Simulation summary

cubic Y<sub>2</sub>MgO<sub>4</sub> [Fd-3m, #227]
functional: PBEsol
unit-cell volume (56 atoms): 793.3 Å³

monoclinic InAlW<sub>2</sub>S<sub>8</sub> [Cm, #8]
functional: HSE06
unit-cell volume (24 atoms): 484.0 Å³

triclinic Cs<sub>6</sub>SbTe<sub>5</sub>O<sub>11</sub>F<sub>7</sub> [P-1, #2]
functional: r2SCAN+rVV10
unit-cell volume (60 atoms): 1288 Å³

tetragonal Sn<sub>2</sub>Rh [I4/mcm, #140]
functional: r2SCAN0
unit-cell volume: 229.2 Å³
number of formula units Z: 4